DFT results

* ReMo2NbS8 (P3m1, no. 156): PBE+D3(BJ) unit cell volume 209.4 Å³, number of atoms in the cell 12
* In$_{4}$AlN$_{2}$Sb$_{3}$ (R3m): DFT-PBE volume of the unit cell (hexagonal axes, Z = 3) 787.6 Å³
* BiSBr (P3m1): rev-vdW-DF2 volume of the unit cell 89.66 Å³, number of atoms in the cell 3, volume per atom 29.89 Å³
* SrIr$_{3}$Ga$_{4}$ (P4/mmm): DFT-r2SCAN conventional cell volume (8 atoms) 147.0 Å³
* Mg2CuGaTe4 (I-42m): DFT-PBEsol cell volume (16 atoms) 479.9 Å³
* Nb$_{5}$B$_{3}$ (P2/m): DFT-r2SCAN volume of the conventional unit cell 837.8 Å³, number of formula units Z 8
* dipotassium hexafluoronickelate (K$_{2}$NiF$_{6}$) (Fm-3m): DFT-r2SCAN unit cell volume (Z = 4) 520.0 Å³
* rhombohedral antimony(III) selenide: r²SCAN+rVV10 unit cell volume (hexagonal axes) 407.7 Å³, number of atoms in the cell 15
* SiGeO$_{4}$ (Pnc2): DFT-PBEsol cell volume V 101.1 Å³, number of formula units Z 2
* Zn$_{2}$O (P6$_{3}$mc): DFT-r2SCAN unit cell volume (Z = 2) 87.90 Å³
* Hf$_{2}$Ni$_{2}$Al (P4/mbm): DFT-r2SCAN unit cell volume 158.0 Å³, number of atoms in the cell 10
* NiAlGe (F-43m): r²SCAN+SOC volume of the unit cell (Z = 4) 174.7 Å³
* Pt$_{4}$Cu (I4/m): r²SCAN+D3(BJ) volume of the unit cell 144.1 Å³, number of atoms in the cell 10
* K$_{4}$Li$_{2}$CaSiAs$_{4}$ (I-42m): r²SCAN+rVV10 volume of the unit cell (24 atoms) 620.9 Å³
* Ni$_{4}$CuAl$_{3}$ (P4/mmm): DFT-PBEsol cell volume V (8 atoms) 91.77 Å³
* B20 PtAl (P2$_{1}$3): BEEF-vdW volume of the conventional unit cell 119.8 Å³, number of atoms in the cell 8